DFT results

ScPd6Ge2 (P-62m)
functional: DFT (PBEsol)
formation enthalpy: -0.60 eV/atom

Hf3S2Se3Te (Cm)
functional: rVV10
formation enthalpy: -1.32 eV/atom

HfCo2Te3 (P21/m)
functional: r2SCAN+rVV10
formation enthalpy: -0.43 eV/atom

Zn4RhIrSi2 (P-6m2)
functional: hybrid DFT (HSE06)
remark: doubtful: it includes the strain energy of another functional's geometry
formation enthalpy: -0.52 eV/atom

Cd2MgK3Cl9 (P-3m1)
functional: r2SCAN+rVV10
formation enthalpy: -1.92 eV/atom

SrNiGa6 (P4/mmm)
functional: WC
remark: doubtful: it includes the strain energy of another functional's geometry
formation enthalpy: -0.41 eV/atom

Al5Fe6Nb (Immm)
functional: DFT (r2SCAN)
formation enthalpy: -0.17 eV/atom

TaTi15S32 (R-3m)
functional: r2SCANh
formation enthalpy: -1.51 eV/atom

C16H14 (C2/c)
functional: r2SCAN+rVV10
formation enthalpy: 0.36 eV/atom

NpCuLiTe3 (Pmma)
functional: r2SCAN+rVV10
formation enthalpy: -0.85 eV/atom

Ga3PtY2 (Cm)
functional: DFT (r2SCAN)
formation enthalpy: -0.96 eV/atom

CuSnAs2 (Pmn21)
functional: DFT (r2SCAN)
formation enthalpy: 0.00 eV/atom